Simulation summary

Within DFT (r2SCAN), NbTi2ScZn2O10 (space group #57) is found to have a net moment of 0.00 μB/formula unit.

Within hybrid DFT (HSE06), NiCu2Pt6Co3 (space group #12) (remark: another spin order may be lower) is found to have a magnetic moment of 8.82 μB/formula unit.